LDA gives Al4N3As in P3m1, no. 156 (under 3 GPa) an average DOS within approximately ±0.2 eV of the Fermi level of 0.137 states/eV per atom. r²SCAN+rVV10 gives SrCuAsF in P4/nmm, no. 129 (strained +2.25% in shear between [100] and [001]) an average DOS within approximately ±0.2 eV of the Fermi level of 0.352 states/eV per atom, an E_strain of 1.270 meV/atom and a shear stress σ_s of 1.017 GPa. BEEF-vdW predicts that Ni3Cd in I4/mmm, no. 139 has an average DOS within approximately ±0.2 eV of the Fermi level of 1.042 states/eV per atom, a spin polarization P close to the Fermi level of -56.28 % and a highest spin magnetic moment among all atomic sites of 0.354 Bohr magnetons. WC predicts that Sc2PdCu in Fm-3m, no. 225 has an average DOS within approximately ±0.2 eV of the Fermi level of 0.745 states/eV per atom and a mean magnitude of the group velocity on the Fermi surface of 4.849 10⁵ m/s.